Simulation summary

According to r2SCAN, Al₃B₂As₅ (space group I-4m2) has a lowest optical phonon at the zone centre (negative if imaginary) of 75.90 cm⁻¹, a mean lattice thermal conductivity at 300 K of 41.27 W/(m K), a lattice thermal conductivity across the c axis at 300 K of 48.27 W/(m K) and a mean lattice thermal conductivity at 300 K with a single isotope of each element of 42.09 W/(m K).